Zn2IrMn [Fm-3m, cubic] | r2SCAN + spin-orbit coupling | magnetocrystalline anisotropy K -6.67 MJ/m³ | magnetocrystalline anisotropy (MCA) -2.3 meV per magnetic atom